Q: What does r²SCAN+rVV10 with HSE06 band edges give for TiSi (001)/hexagonal Si3N4 (0001) (remark: this method failed a lab check: a barrier's change between two metals on one substrate)?
A: The Schottky barrier Φn is 3.37 eV and the Schottky barrier Φp is 2.42 eV.

Task: estimate the r²SCAN+rVV10 with HSE06 band edges result for Ta2Ni (101)/AlN (10-10) (remark: this method failed a lab check: a barrier's change between two metals on one substrate).
Answer: Schottky barrier Φn 2.39 eV and Schottky barrier Φp 3.26 eV